Simulation summary

## SrFe2(SO3)4 in P2/m
r2SCAN+U results
vibrational Helmholtz free energy at 50 K: 78 meV atom⁻¹
vibrational Helmholtz free energy at 100 K: 76 meV atom⁻¹
vibrational Helmholtz free energy at 200 K: 67 meV atom⁻¹
vibrational Helmholtz free energy at 298 K: 51 meV atom⁻¹
vibrational Helmholtz free energy at 600 K: -32 meV atom⁻¹
vibrational Helmholtz free energy at 1000 K: -196 meV atom⁻¹

## Na3HoCl6 in P21/c
HSE results
calculated energy band gap: 5.74 eV

## CaIn2O4 in Pnma
r²SCAN results
root-mean-square displacement of oxygen atoms along a at 298 K: 0.089 Å
u_rms(O) along b at 298 K: 0.074 Å
rms vibrational amplitude of oxygen in the c direction at 298 K: 0.078 Å

## MnTi4S8 in C2/m
r²SCAN results
Mn 3d projected DOS at the Fermi level (states/eV per Mn atom): 0.16
Ti 3d projected DOS at the Fermi level (states/eV per Ti atom): 0.89
S 3p projected DOS at the Fermi level (states/eV per S atom): 0.074

## Ag2HgSiSe3Te in Cm, (010) face, 4.2 Å thick layer
mBEEF results
calculated direct band gap: 2.062 eV

## CeNi9Si2 in I41/amd, neutral antisite Ni on the Si sublattice, 24-atom host supercell
r²SCAN results
mean outward relaxation of the nearest neighbours around the defect: 0.016 Å
max. displacement of host atoms: 0.081 Å

## K2ZnF4 in I4/mmm, neutral interstitial O atom, relative to the pure elements, supercell of 35 atoms
HSE results
remark: doubtful: it includes the strain energy of another functional's geometry
formation enthalpy: 2.65 eV

## Fe3CoPtNi7 in Pmmm, (001) biaxial strain, ε = -1%
GGA-PBEsol results
unit cell dimension a: 3.494 Å
b: 3.537 Å
c-axis length: 10.66 Å
theoretical density: 10.50 g/cm^3
nearest-neighbor distance averaged over all atoms: 2.464 Å
minimum first-shell coordination distance d_min of Fe: 2.456 Å

## Tb3GaO6 in Cmc21, at 600 K
r²SCAN results
lattice thermal conductivity κL of an individual 100 nm crystallite along the a axis: 2.1 W/m·K
κL ∥ b (within one 100 nm grain): 2.0 W/m·K
c-axis κph within one 100 nm crystallite: 2.7 W/m·K

## Pnma NiSi(011) grown on Fddd TiGe2(111)
r2SCAN+rVV10 results
work of separation W_sep: 2.40 J m-2
shortest interatomic distance across the interface: 2.27 Å
V_CPD: 0.35 eV

## K2CoSe2 in Ibam, at 300 K
r2SCAN+rVV10 results
cubic anharmonic force as a percentage of the harmonic force at classical thermal displacements: 26
percentage share of four-phonon interactions in the scattering of heat-conducting phonons: 10
tunnelling contribution as a percentage of thermal conductivity: 8

## Na2BeB2O5 in C2/c, Be self-interstitial, Δμ at the growth limit of lowest defect ΔHf
r2SCAN with HSE06 band edges results
charge-state +2 formation energy (EF at the VB maximum): -4.95 eV
charge-state +1 formation energy (EF at the VB maximum): 0.28 eV
charge-state 0 formation energy (EF at the VB maximum): 4.08 eV
charge-state -1 formation energy (EF at the VB maximum): 10.61 eV
charge-state -2 formation energy (EF at the VB maximum): 17.66 eV

## SrPd4Al8 in C2/m, neutral Al vacancy defect (10-fold site), relative to the pure elements, supercell of 26 atoms
mBEEF results
remark: doubtful: it includes the strain energy of another functional's geometry
formation enthalpy: 1.93 eV

## AuTeBr8 in P-1
r2SCAN+rVV10 results
bulk-to-shear modulus ratio: 2.21
longitudinal sound velocity: 2.02 km/s
transverse elastic wave velocity vt: 1.07 km/s
mean sound velocity vm: 1.20 km/s
Debye temperature (ΘD): 112 K
lower limit of lattice thermal conductivity: 0.23 W/m·K

## Th2Co2Tl in Cmmm
r2SCAN+rVV10 results
magnetization M: 0.00 μB per atom

## Pr2(C2O4)3·6H2O in P21/c
r2SCAN+rVV10 results
electron density-of-states effective mass: 12 m_0
effective density of states in the conduction band at room temperature: 1e+21 per cm³
CB1–CB2 separation: 0.00 eV
effective mass of a hole (m*h): 23 m_0
hole DOS mass mdh: 15 m_0
effective density of states in the valence band at room temperature: 1.4e+21 per cm³

## CsBa2LaBr8 in Pmmm
r2SCAN+SOC results
valence-band spin splitting: 0.00 meV
k-linear spin-splitting coefficient of the valence band: 0.00 eV Å
conduction band spin-splitting energy: 0.00 meV
linear spin-splitting coefficient of the conduction band: 0.00 eV Å

## BiMgMn2O6 in R3
HSE results
calculated energy band gap: 0.00 eV

## BaPd2SnSb in P4/nmm, tin-119 Mössbauer spectra
r²SCAN results
tin isomer shift referenced to SnO2 or CaSnO3: 1.91 mm/s
Sn Mössbauer ΔEQ: 0.25 mm/s
EFG tensor eigenvalue Vzz for Sn: -3.03 ×10²¹ V/m²
electric field gradient asymmetry η at the tin nucleus: 0.00

## YbPd2Ge2 in I4/mmm, (101) surface, ending in half a plane of Yb over Pd
r²SCAN results
shift of the outer Yb atoms toward the vacuum, relative to the slab midplane: -0.41 Å

## Mg2HfO4 in C2/m, hole transport
r2SCAN+SOC results
largest ratio of power factor to scattering time at room temperature with a thermopower of at least 100 μV/K in magnitude: 8.0 ×10¹⁰ W/(m K² s)

## Zr3MoCu2 in P4/mmm
GGA-PBEsol results
frequency of the lowest Γ-point optical mode (negative values denote imaginary frequencies): 74.72 cm^-1

## PbSnHgSe3 in P21/m
GGA-PBEsol results
mh* (harmonic average over directions): 0.412 m_0

## WIr in P4/mmm
r²SCAN results
interband ε2 at 3 eV: 24
interband ε2 at 5 eV: 16